Simulation summary

## Ti₂NbMo₃ (#74)
DFT (r2SCAN) results
energy above hull: 73 meV/atom
cohesive energy: 5.50 eV/atom
states at Fermi level: 1.47 per eV per atom
unenhanced Sommerfeld coefficient: 20.82 mJ/(mol K²)
density: 8.22 g/cm³